DFT results

* 1T-vanadium disulfide (P3̄m1), +1.2% uniaxial strain along [11-20]: r²SCAN+D3(BJ) softest optical mode frequency at q = 0 (negative if unstable) 118.0 cm⁻¹
* Pd6Zn7 (Immm): r2SCAN calculated density 10.06 g/cm3, decomposition energy (negative if stable) 8 meV per atom, atomization energy per atom 3.24 eV atom⁻¹, density of states at the Fermi level 0.25 per eV per atom
* monoclinic zirconia, vacancy–tantalum defect pair (V_Zr–Ta_Zr): HSE06 metastable transition level ε(1−/2−) measured from the VBM 2.16 eV, metastable transition level ε(1−/2−) measured down from the CBM 3.05 eV, metastable transition level ε(2−/3−) measured from the VBM 1.47 eV, metastable transition level ε(2−/3−) measured down from the CBM 3.73 eV
* MgCrSn4 (I4/mcm): r2SCAN average Bader charge of Mg 1.55 e, average Bader charge of Cr 0.26 e, average Bader charge of Sn -0.45 e
* ZrTiW (Imma): r2SCAN wavelength of the dip in R(λ) 670 nm, reflectance at the dip 55 %
* Ca(OH)F (Pmn2₁): r2SCAN F-site Vzz -0.46 ×10²¹ V/m², asymmetry parameter η of the F EFG tensor 0.54
* Ti₅NiSb₃ (P6₃/mcm): r2SCAN bulk modulus 129 GPa
* Zn2MnTa2O8 (C2/c), Zn migration by the interstitial mechanism, charge: 2, path: the easiest: r²SCAN+U on a learned potential's paths migration energy barrier 0.87 eV
* CsNiI₃ (P6₃/mmc), (101̄0) slab, terminated by Cs over I: r²SCAN+U+rVV10 scalar surface stress ½ Tr f (positive if tensile) 0.0 N/m
* ScFe₄Al (F4̄3m): r2SCAN PDOS(EF) of scandium 3d orbitals per eV per atom of Sc 0.87, PDOS(EF) of iron 3d orbitals per eV per atom of Fe 1.08, PDOS(EF) of aluminum 3p orbitals per eV per atom of Al 0.40
* potassium tetrachloropalladate(II) (P4/mmm), (100) slab, terminated by half a layer of K over 2 Cl, from the bulk band edges: HSE06 surface electron affinity (EA) 2.59 eV
* Ba₂Fe₄CP₃ (Amm2): r2SCAN bulk modulus B0 68 GPa
* Cs₆PoO₆ (R3̄): r²SCAN with spin–orbit coupling magnitude of the valence-band spin splitting 0.00 meV, k-linear spin-splitting coefficient of the valence band 0.00 eV Å, conduction-band spin splitting 0.00 meV, conduction-band spin-splitting coefficient α 0.00 eV Å
* Ca₄Al₂Si₂O₁₁ (C2): r²SCAN with spin–orbit coupling magnitude of the valence-band spin splitting 4 meV, conduction-band spin splitting 0.00 meV
* NaCu₇Ti₂Se₈ (F4̄3m): HSE06 formation energy per atom -0.74 eV atom⁻¹
* A15 triniobium aluminide (Pm3̄n), (110) slab, terminated by half a layer of Nb over Nb and Al: r2SCAN vacuum work function 4.00 eV
* Ti4TaFe (C2/m): r2SCAN asymptotic Curie temperature 40 K
* CuAlP₂S₆ (R3): r²SCAN+rVV10 formation energy per atom -0.55 eV atom⁻¹
* palladium silicide (P6̄2m), neutral palladium vacancy (V_Pd), site 3f at 0.39 0 0, Pd-rich: r2SCAN E_f (unrelaxed) 1.72 eV, Δμ_tot 0.0 μB
* Mg₃WN₃ (Cmcm), at 300 K: r2SCAN intragranular κ_lat along the a axis (grain size 100 nm) 6.1 W m⁻¹ K⁻¹, b-axis κph within one 100 nm crystallite 6.3 W m⁻¹ K⁻¹, c-axis lattice thermal conductivity of a single 100 nm grain 6.2 W m⁻¹ K⁻¹
* ordered Ge₀.₈Si₀.₂ (C2/m): r2SCAN mean nearest-neighbour (NN) distance of silicon for a coordination number of 4 2.398 angstrom
* CaNi3PdB (P6/mmm): r2SCAN L* value 79, CIELAB a* 0.00, b* 4, CIE 1976 a,b chroma 4
* HfCoPt₂ (I4/mmm): r2SCAN DOS at the Fermi level (SOC included) 0.43 per eV per atom, cohesive energy with SOC 6.07 eV atom⁻¹
* Sc7In3N2 (Cmmm): r2SCAN magnetic moment 0.00 μ_B/atom
* Cu₂FeI₄ (I4̄): HSE06 calculated min. direct gap 2.60 eV
* Pnma TiB(001) on R-3m Tl2O(0001): r²SCAN+rVV10 minimum interfacial distance 2.58 angstrom, interfacial dipole -0.02 eV
* BaLa3Mn4O12 (Pmm2): r²SCAN+U volume magnetization μ0M 0.73 T, spin polarisation P(EF) 100 %
* RbNaY2Cl8 (P2/m): r²SCAN+rVV10 E_hull 80 meV per atom, atomization energy per atom 4.27 eV atom⁻¹, calculated density 2.66 g/cm3
* CuScSnSe₃ (Pnma): HSE06 calculated band gap 2.02 eV
* Nb2Ru (P4/mmm): MACE-MPA-0 (machine-learned potential) volume per atom 16.8 Å^3/atom
* Sc₄NiAg₃ (P4/mmm): r2SCAN wavelength of the dip in R(λ) 540 nm, reflectance at the dip 34 %
* LiMn₂O₂(PO₄)₂ (P1): r²SCAN+U average Bader charge of Li 0.91 e, average Bader charge of Mn 2.12 e, average Bader charge of P 3.89 e, average Bader charge of O -1.29 e